Computed values

Q: What does GGA-PBEsol give for hexagonal intermetallic SrPt2Zn3 in P6/mmm, hexagonal?
A: The unit-cell volume is 107.6 Å³, the number of atoms in the cell is 6 and the volume per atom is 17.94 Å³.